DFT results

## Hf2Sn (space group I4/mmm)
r²SCAN results
entropy at 298.15 K: 120.51 J/(mol K)